titanium monoselenide (No. 194) by r²SCAN (remark: without LO-TO splitting) => top zone-centre optical mode 265 cm⁻¹
intermetallic HfNi2Ru4Zn (No. 38) by mBEEF => density of electronic states g(E) within roughly 0.2 eV on either side of the Fermi level 0.879 states/eV per atom
Ag2AuZn2 (Immm) by r²SCAN => ⟨q_Bader⟩(Ag) -0.05 e, ⟨q_Bader⟩(Au) -0.61 e, ⟨q_Bader⟩(Zn) 0.35 e
Cu4HfTe4 (I-42m), (101) surface, ending in half a plane of Cu over Te, from the bulk band edges by HSE06 => E_vac − E_CBM 3.07 eV
MgF2 (110) covered by Rh (001) by r2SCAN+rVV10 with HSE06 band edges => electron Schottky barrier 3.21 eV
intermetallic Sc2FeRu (No. 225) by r²SCAN => crystal density 6.17 g/cm³, energy relative to competing phases 159 meV/atom, cohesive energy per atom 5.01 eV atom⁻¹, Fermi-level density of states 0.62 per eV per atom
amorphous Al0.61Sr0.25Ti0.14O1.445 by r2SCAN+rVV10 (remark: a learned potential made the glass) => harmonic heat capacity at 500 K 0.769 kJ/(kg K), harmonic heat capacity at 600 K 0.803 kJ/(kg K)
amorphous In0.37Sn0.36Zn0.27O1.545 by r2SCAN with HSE06's shift (remark: a learned potential made the glass) => RI at 633 nm 2.115
intermetallic TaMnPd14 (No. 123) by r²SCAN => ⟨q_Bader⟩(Ta) 1.69 e, ⟨q_Bader⟩(Mn) 0.99 e, ⟨q_Bader⟩(Pd) -0.19 e
intermetallic Cu3Ga4 (No. 12) by r²SCAN => ⟨q_Bader⟩(Cu) -0.29 e, ⟨q_Bader⟩(Ga) 0.22 e
intermetallic La4Ni2Zn3 (No. 10), (10-1) facet, terminated by a half-occupied layer of Zn over La by r²SCAN => surface formation energy 0.87 J m⁻²
bismuth magnesium rhodium oxide (Bi2MgRhO6) (No. 14) by r²SCAN => number of electrons in occupied 2p states per O atom 5.0, centroid of the occupied O 2p PDOS (EF = 0) -3.66 eV
zirconium germanate (No. 47) by PBEsol => directional harmonic mean hole mass ⟨1/mh*⟩⁻¹ 2.028 m_0
intermetallic La2RhCuAu (No. 11) by r²SCAN => bandgap calculated with spin–orbit coupling (SOC) 0.00 eV
KPrC2O6 (No. 15) by r2SCAN shifted to the HSE06 gap (remark: 4f levels left out) => threshold energy for direct absorption of 1 per micrometer 6.82 eV, theoretical energy difference ΔE (absorption onset minus band gap) 0.80 eV, threshold energy for direct absorption of 10 per micrometer 7.43 eV, α_dir(589 nm) 0.00 per μm, ideal solar cell efficiency for a 0.5 μm thick absorber with direct absorption only 0.0 %
GaPOS3 (No. 1) by r²SCAN => C11 53.9 GPa, C12 3.0 GPa, C13 28.0 GPa, C22 48.6 GPa, C23 26.5 GPa, C33 56.3 GPa